DFT results

When PdSb2 with Co on 1 of 8 Pd sites and Ga on 5 of 16 Sb sites is calculated with r2SCAN (remark: it fails the test of stability), the relative formation volume ΔVf/V_elements is -6.42 %, the enthalpy of formation is -0.2542 eV/atom and the reaction energy for formation from competing phases is 0.1451 eV/atom.
When Cu3Sn with Co on 6 of 30 Cu sites and Pb on 2 of 10 Sn sites is calculated with r2SCAN (remark: it fails the test of stability), the relative formation volume ΔVf/V_elements is -9.19 %, the enthalpy of formation is 0.0829 eV/atom and the reaction energy for formation from competing phases is 0.10 eV/atom.
When CoSb2(s) is calculated with r2SCAN, the relative formation volume ΔVf/V_elements is -18.4 %, the enthalpy of formation is -29.01 kJ/mol, the reaction energy for formation from competing phases is 9.6 kJ/mol, the Young modulus is 178 GPa, the modulus of hydrostatic compression is 107 GPa and the elastic shear modulus is 73 GPa.
We ran r2SCAN on Ni2In3 co-doped with Au (1 of 8 Ni sites) and Pb (6 of 12 In sites) (remark: it fails the test of stability) and found that its relative formation volume ΔVf/V_elements is -5.36 %, its enthalpy of formation is 0.0069 eV/atom and its reaction energy for formation from competing phases is 0.1530 eV/atom.
When Ni5Al3 with Au on 2 of 15 Ni sites is calculated with r2SCAN, the relative formation volume ΔVf/V_elements is -8.64 %, the enthalpy of formation is -0.5132 eV/atom and the reaction energy for formation from competing phases is 0.0286 eV/atom.
We ran r2SCAN on Pb-substituted NiAl3 (2 of 24 Al sites) (remark: it fails the test of stability) and found that its relative formation volume ΔVf/V_elements is -3.13 %, its enthalpy of formation is -0.316 eV/atom and its reaction energy for formation from competing phases is 0.095 eV/atom.
We ran r2SCAN on Zn-substituted PtAl (1 of 12 Pt sites) and found that its relative formation volume ΔVf/V_elements is -6.21 %, its enthalpy of formation is -1.034 eV/atom and its reaction energy for formation from competing phases is 0.029 eV/atom.
We ran r2SCAN on Pd-substituted NiSb2 (4 of 8 Ni sites) and found that its relative formation volume ΔVf/V_elements is -11.0 %, its enthalpy of formation is -0.272 eV/atom and its reaction energy for formation from competing phases is 0.00033 eV/atom.
We ran r2SCAN on CuBi(s) and found that its relative formation volume ΔVf/V_elements is -6.84 %, its enthalpy of formation is 16.32 kJ/mol, its reaction energy for formation from competing phases is 16.4 kJ/mol, its Young modulus is 28.6 GPa, its modulus of hydrostatic compression is 36 GPa and its elastic shear modulus is 10 GPa.
We ran r2SCAN on Fe-substituted CoSb3 (4 of 8 Co sites) and found that its relative formation volume ΔVf/V_elements is -10.62 %, its enthalpy of formation is -0.0461 eV/atom and its reaction energy for formation from competing phases is 0.0287 eV/atom.
When Pd-substituted CuAl (5 of 10 Cu sites) is calculated with r2SCAN, the relative formation volume ΔVf/V_elements is -0.12 %, the enthalpy of formation is -0.5466 eV/atom and the reaction energy for formation from competing phases is 0.0461 eV/atom.
We ran r2SCAN on Ag3Sn with Au on 4 of 18 Ag sites and Bi on 1 of 6 Sn sites and found that its relative formation volume ΔVf/V_elements is -5.67 %, its enthalpy of formation is -0.0236 eV/atom and its reaction energy for formation from competing phases is 0.046 eV/atom.
When Ni3Sn2 with Pt on 2 of 12 Ni sites is calculated with r2SCAN, the relative formation volume ΔVf/V_elements is -13.10 %, the enthalpy of formation is -0.3240 eV/atom and the reaction energy for formation from competing phases is 0.0092 eV/atom.
When Cu6Sn5(s) is calculated with r2SCAN, the relative formation volume ΔVf/V_elements is -5.93 %, the enthalpy of formation is -40.8 kJ/mol and the reaction energy for formation from competing phases is 9.1 kJ/mol.
When Cu5Sn4 with Pt on 3 of 15 Cu sites and Pb on 2 of 12 Sn sites is calculated with r2SCAN, the relative formation volume ΔVf/V_elements is -6.29 %, the enthalpy of formation is -0.148 eV/atom and the reaction energy for formation from competing phases is 0.040 eV/atom.
We ran r2SCAN on Cu6Sn5 co-doped with Ag (6 of 12 Cu sites) and In (5 of 10 Sn sites) and found that its relative formation volume ΔVf/V_elements is -2.31 %, its enthalpy of formation is -0.0244 eV/atom and its reaction energy for formation from competing phases is 0.027 eV/atom.
When Au-substituted CuGa2 (1 of 7 Cu sites) is calculated with r2SCAN, the relative formation volume ΔVf/V_elements is -7.55 %, the enthalpy of formation is -0.0783 eV/atom and the reaction energy for formation from competing phases is 0.021 eV/atom.
When Cu3Al co-doped with Co (4 of 18 Cu sites) and Sb (2 of 6 Al sites) is calculated with r2SCAN (remark: it fails the test of stability), the relative formation volume ΔVf/V_elements is -8.51 %, the enthalpy of formation is -0.0512 eV/atom and the reaction energy for formation from competing phases is 0.13 eV/atom.
When Ni2Al3 co-doped with Au (1 of 8 Ni sites) and Zn (5 of 12 Al sites) is calculated with r2SCAN (remark: it fails the test of stability), the relative formation volume ΔVf/V_elements is 1.31 %, the enthalpy of formation is -0.407 eV/atom and the reaction energy for formation from competing phases is 0.10 eV/atom.
We ran r2SCAN on Au5Sn co-doped with Zn (8 of 20 Au sites) and In (2 of 4 Sn sites) (remark: it fails the test of stability) and found that its relative formation volume ΔVf/V_elements is 1.22 %, its enthalpy of formation is -0.149 eV/atom and its reaction energy for formation from competing phases is 0.073 eV/atom.
When AuSn co-doped with Co (1 of 10 Au sites) and Zn (2 of 10 Sn sites) is calculated with r2SCAN, the relative formation volume ΔVf/V_elements is 1.42 %, the enthalpy of formation is -0.1606 eV/atom and the reaction energy for formation from competing phases is 0.0249 eV/atom.
We ran r2SCAN on Pt2Sn3 co-doped with Au (4 of 8 Pt sites) and Al (6 of 12 Sn sites) (remark: it fails the test of stability) and found that its relative formation volume ΔVf/V_elements is 2.54 %, its enthalpy of formation is -0.5620 eV/atom and its reaction energy for formation from competing phases is 0.0695 eV/atom.
When PtIn2 is calculated with r2SCAN, the relative formation volume ΔVf/V_elements is -3.24 %, the enthalpy of formation is -176.1 kJ/mol and the reaction energy for formation from competing phases is -14.4 kJ/mol.
We ran r2SCAN on Fe-substituted Ag3In (2 of 15 Ag sites) (remark: it fails the test of stability) and found that its relative formation volume ΔVf/V_elements is -5.88 %, its enthalpy of formation is 0.0407 eV/atom and its reaction energy for formation from competing phases is 0.086 eV/atom.